Computed values

According to DFT (r2SCAN), a neutral oxygen vacancy (VO) in strontium orthogermanate (space group P2_1/c) (4e site (0.28, 0.52, 0.06), under O-rich conditions) has an E_form of 3.92 eV.

According to DFT (r2SCAN), a neutral silicon vacancy (VSi) in SrTiSi2O7 (space group Cmcm) (Si-rich) has an E_form of 12.77 eV.

At the DFT-PBEsol level, a neutral fluorine vacancy (VF) (site 3 of 3) in SrCuNiF6 (space group C2) (pure-element reservoirs, 27-atom supercell) shows an E_form of 3.48 eV.

According to DFT-PBEsol, a neutral magnesium vacancy (VMg) in MgCd2SeTe2 (space group C2) (pure-element reservoirs, 24-atom supercell) has an E_form of 3.07 eV.